| Compound | Space group | Method | Result |
|---|---|---|---|
| Ba₂AgO₂F | R3̄m | DFT-r2SCAN | unit cell volume (hexagonal axes) 405.4 Å³; number of atoms in the cell 18 |
| YLuO₃ | P3̄m1 | DFT-PBEsol | unit cell volume (10 atoms) 127.0 Å³ |
| TaNb₃Ge₂Se₂ | C2 | WC | unit cell volume 281.8 Å³; number of atoms in the cell 16 |
| Li₃CdTi₄Al₄Ga₄ | Fmm2 | DFT-HSE06 | unit-cell volume 997.0 Å³; number of formula units Z 4 |
| HoCuGe | P63mc | DFT-r2SCAN | volume of the conventional unit cell 110.5 Å³; number of atoms in the cell 6 |
| La₃As₂O | Immm | DFT-HSE06 | unit cell volume 301.8 Å³; number of formula units Z 2; volume per atom 25.15 Å³ |
| MgGeN₂ | P3m1 | DFT-PBEsol | conventional cell volume (4 atoms) 48.12 Å³ |
| Sn₂CSi | R3m | DFT-r2SCAN | volume of the unit cell (hexagonal axes, 24 atoms) 468.7 Å³ |
| LaGa₅ | I4/mmm | DFT-r2SCAN | unit cell volume 489.4 Å³; number of atoms in the cell 24; volume per atom 20.39 Å³ |
| alpha-Cr | - | PET-OMat-S (machine-learned potential) | unit-cell volume 23.15 Å³; number of atoms in the cell 2; volume per atom 11.57 Å³ |
| Ca4Pd5As5 | Cmcm | DFT-r2SCAN | volume of the conventional unit cell 1142 Å³; number of formula units Z 4 |
| Ba₄MgZn₃Al₂ | Cm | DFT-PBEsol | unit-cell volume 593.1 Å³; number of formula units Z 2 |
| TmNi₂B₂C | I4/mmm | PBE+D3 | unit cell volume (12 atoms) 124.9 Å³ |
| Ca₂Si₃O₈ | P2₁/c | DFT-r2SCAN | unit-cell volume (Z = 4) 685.9 Å³ |
| Cd₂MgS₃ | P3m1 | DFT-PBEsol | unit cell volume 144.2 Å³; number of formula units Z 1 |
| Ba₂RhAgIn₆ | P3̄m1 | DFT-r2SCAN | unit cell volume (Z = 1) 273.7 Å³ |
| SbSeI | Pnma | HSE06+D3 | unit cell volume (12 atoms) 354.1 Å³; volume per atom 29.51 Å³ |
| ZnF₂ | I4̄2d | DFT-HSE06 | volume of the conventional unit cell (Z = 4) 305.6 Å³ |
| H₂SiMoO₆ | R3̄ | SevenNet-l3i5 (machine-learned potential) | unit-cell volume (hexagonal axes) 236.6 Å³; number of formula units Z 3; volume per atom 7.887 Å³ |
| HgSO₃F₂ | P2₁/c | HSE06+D3 | conventional cell volume 373.8 Å³; number of formula units Z 4; volume per atom 13.35 Å³ |
| SrCr2PaO8 | I-4m2 | r2SCAN+U | unit-cell volume (Z = 2) 332.9 Å³ |
| W₂Se₃Te | P6̄m2 | rev-vdW-DF2 | conventional cell volume 261.0 Å³; number of formula units Z 2 |
| Tl₂PbZn₂S₄ | C2/m | SevenNet-l3i5 (machine-learned potential) | unit cell volume (Z = 2) 467.5 Å³ |
| La₄CuP₄O | P2/m | r2SCAN+rVV10 | unit cell volume 466.6 Å³; number of formula units Z 2 |